Simulation summary

crystal; space group; case; theory; remark; result
MgBeSn2As4; I-4; Ag substituting for Mg, 1 in 4; MACE-MPA-0 (machine-learned potential); -; substitution energy 1.37 eV
Sb2Al5P4As3; R3m, #160; -; TPSS; doubtful: it includes the strain energy of another functional's geometry; formation energy -0.24 eV/atom
Sc2Mg2Ag; I4/mmm, #139; -; r²SCAN; -; "superconducting gap 0.018 meV; London penetration depth 57 nm; coherence length 3900 nm; Sommerfeld coefficient with phonon enhancement 11 mJ/(K² mol of formula units); states of both spins at Fermi level 0.64 per eV per atom; plasma energy 4.1 eV"
L12 Mg3In; Pm-3m, #221; -; r²SCAN; -; formation energy -0.11 eV/atom